{"formula": "Sc6O5", "sg": "C2/m", "xc": "r²SCAN", "volume of the conventional unit cell [Å³]": 266.0, "number of atoms in the cell": 22}
{"formula": "MgAg2Cd", "sg": "Fm-3m", "xc": "PET-OMAD-S (machine-learned potential)", "volume of the unit cell [Å³]": 285.1, "number of formula units Z": 4, "volume per atom [Å³]": 17.82}
{"formula": "CaSiSeO6", "sg": "P312", "xc": "r2SCAN+rVV10", "unit cell volume [Å³]": 97.91, "number of atoms in the cell": 9}
{"formula": "Sn3GeHf2N8", "sg": "Pm", "xc": "PBEsol", "volume of the conventional unit cell [Å³]": 223.9, "number of formula units Z": 1, "volume per atom [Å³]": 15.99}
{"formula": "LaCo4Zn", "sg": "Cmmm", "xc": "r²SCAN", "unit cell volume (Z = 2) [Å³]": 184.1}
{"formula": "RbCdTlCl6", "sg": "P312", "xc": "PBEsol", "volume of the unit cell [Å³]": 285.8, "number of atoms in the cell": 9, "volume per atom [Å³]": 31.76}
{"formula": "CaVCrO4", "sg": "Imma", "xc": "PBEsol", "unit cell volume (Z = 4) [Å³]": 323.9}
{"formula": "Mg3ZnO4", "sg": "P4/mmm", "xc": "r2SCAN+rVV10", "conventional cell volume [Å³]": 74.73, "number of formula units Z": 1}
{"formula": "Zn3Se2O", "sg": "Cmc21", "xc": "PET-MAD-S 1.6+D3(BJ) (machine-learned potential)", "volume of the unit cell [Å³]": 432.0, "number of formula units Z": 4, "volume per atom [Å³]": 18.00}
{"formula": "La4MgOS6", "sg": "P63mc", "xc": "PET-OMat-S (machine-learned potential)", "volume of the unit cell (Z = 2) [Å³]": 539.5}
{"formula": "VW2NbC4", "sg": "Cmmm", "xc": "HSE12s", "unit-cell volume [Å³]": 159.6, "number of atoms in the cell": 16}
{"formula": "LaMgAl", "sg": "Imma", "xc": "r2SCAN+rVV10", "unit-cell volume [Å³]": 295.1, "number of atoms in the cell": 12}